Simulation summary

r²SCAN gives Ag$_2$BiIn$_5$Ni$_2$ [P3m1] (+1.5% (0001) biaxial strain) a strain component in the direction normal to (0001) of -1.980 %.

r2SCAN+rVV10 predicts that Hf2NbSe3Te3 [P3m1] (-1% biaxial strain in the (0001) plane) has a strain component in the direction normal to (0001) of 0.495 %.

r²SCAN predicts that Al$_2$AsIn$_3$Sb$_4$ [R3m] (-0.5% (0001) biaxial strain) has a strain component in the direction normal to (0001) of 0.274 %.

r2SCAN+D3(BJ) gives GaInSTe [P-3m1] (-1% (0001) biaxial strain) a strain component in the direction normal to (0001) of 0.679 %.

r²SCAN predicts that CuGeLa [P-6m2] (+1.5% (0001) biaxial strain) has a strain component in the direction normal to (0001) of -0.871 %.

r2SCAN+D3(BJ) predicts that In2Ga2S3Se [R3m] (+1% biaxial strain in the (0001) plane) has a strain component in the direction normal to (0001) of -0.652 %.

HSE06 predicts that K$_5$P$_2$Rb [P3m1] (+0.75% (0001) biaxial strain) has a strain component in the direction normal to (0001) of -0.259 %.

PBEsol gives CaMg$_2$Sb$_2$ [P-3m1] (+1% (0001) biaxial strain) a strain component in the direction normal to (0001) of -0.667 %.

r2SCAN+D3(BJ) gives Pt$_2$S$_3$Se$_3$Ti [P3m1] (-3% (0001) biaxial strain) a strain component in the direction normal to (0001) of 3.997 %.